First-principles data

Nb3S2 [I4/mmm] by r²SCAN+rVV10 -> unit cell volume 172.3 Å³, number of atoms in the cell 10
SrPbSSe [P4/mmm] by r²SCAN -> unit-cell volume 114.8 Å³, number of formula units Z 1
Heusler alloy Ru2TiGe by r²SCAN-L -> volume of the unit cell (16 atoms) 223.2 Å³, volume per atom 13.95 Å³
CaMgSe2 [Cmcm] by SevenNet-0+D3(BJ) (machine-learned potential) -> unit-cell volume (16 atoms) 395.9 Å³, volume per atom 24.74 Å³
TiMoN2 [P3m1] by PBEsol -> unit cell volume 46.67 Å³, number of formula units Z 1
Al7As5S3 [Pmc21] by r²SCAN+rVV10 -> volume of the conventional unit cell (Z = 2) 683.7 Å³
Sr4Au4BiSb [P4/m] by LDA -> unit cell volume (Z = 1) 265.8 Å³
WIr3O8 [R-3] by MACE-MPA-0 (machine-learned potential) -> unit-cell volume (hexagonal axes, 36 atoms) 373.7 Å³
Y6FeNi [Pmc21] by PBE -> unit cell volume 416.6 Å³, number of atoms in the cell 16
SnGeSi4O12 [C2] by PBEsol -> unit cell volume 485.8 Å³, number of formula units Z 2
YScZnNi [F-43m] by SevenNet-l3i5 (machine-learned potential) -> cell volume V (16 atoms) 305.2 Å³
Sr5SnBr6 [C2/m] by r²SCAN+rVV10 -> volume of the conventional unit cell 920.2 Å³, number of formula units Z 2
Mg2ZnCdSe4 [Cm] by WC -> unit cell volume 421.4 Å³, number of formula units Z 2, volume per atom 26.34 Å³
In4(P2S6)3 [P21/c] by r²SCAN+rVV10 -> volume of the conventional unit cell 1258 Å³, number of atoms in the cell 56, volume per atom 22.46 Å³
NaCuO2 [P21/c] by r²SCAN+U -> unit-cell volume (Z = 4) 175.4 Å³, volume per atom 10.96 Å³
ordered Ga0.5Al0.5P [P3m1] by MS2 -> cell volume V (4 atoms) 82.49 Å³